Calculated properties

We ran r2SCAN+rVV10 on Zn2GaO6N in P-62m and found that its unit-cell volume is 150.3 Å³, its number of atoms in the cell is 10 and its volume per atom is 15.03 Å³.
We ran hybrid DFT (HSE06) on 2H-GaAgO2 and found that its unit-cell volume is 96.24 Å³, its number of formula units Z is 2 and its volume per atom is 12.03 Å³.
We ran DFT (LDA) on GaP in P4_2/mnm and found that its unit-cell volume (Z = 4) is 168.1 Å³.
When GaRbGeBr2Cl4 in C2 is calculated with MACE-MPA-0 (machine-learned potential), the unit-cell volume (Z = 2) is 611.7 Å³.
We ran DFT (PBEsol) on AlGa2PSb2 in I-4m2 and found that its unit-cell volume (12 atoms) is 309.6 Å³.
We ran r2SCAN+rVV10 on InScMnSe3 in P2_1/m and found that its unit-cell volume is 304.8 Å³ and its number of formula units Z is 2.
When RhKSe2 in R-3m is calculated with PET-OMAD-S (machine-learned potential), the unit-cell volume (hexagonal axes) is 265.5 Å³, the number of atoms in the cell is 12 and the volume per atom is 22.13 Å³.
When Mn4Co8Ga3Si in R-3m is calculated with DFT (r2SCAN), the unit-cell volume (hexagonal axes) is 541.0 Å³, the number of formula units Z is 3 and the volume per atom is 11.27 Å³.
When Cd2Rb2SSe2 in C2/m is calculated with PET-OMAD-S+D3(BJ) (machine-learned potential), the unit-cell volume (14 atoms) is 401.3 Å³ and the volume per atom is 28.66 Å³.
When In4Au2Yb in P2_1/m is calculated with DFT (r2SCAN), the unit-cell volume (14 atoms) is 320.2 Å³.
We ran DFT (r2SCAN) on Ta2RuRh in Fm-3m and found that its unit-cell volume (16 atoms) is 254.6 Å³.
When CrIr3 in Pm-3m is calculated with SCAN+rVV10, the unit-cell volume is 52.46 Å³ and the number of atoms in the cell is 4.
When ordered Ba0.75Ca0.25TiO3 in Im-3m is calculated with rigid-ion Morse (force field), the unit-cell volume (40 atoms) is 498.9 Å³ and the volume per atom is 12.47 Å³.
When PuCoO4 in Cmmm is calculated with r2SCAN+U, the unit-cell volume is 145.9 Å³ and the number of atoms in the cell is 12.
We ran r2SCAN+U on Cu2NiMn3O8 in P4332 and found that its unit-cell volume is 568.4 Å³ and its number of atoms in the cell is 56.
When LiGdF4 in I41/a is calculated with DFT (r2SCAN), the unit-cell volume is 296.9 Å³, the number of atoms in the cell is 24 and the volume per atom is 12.37 Å³.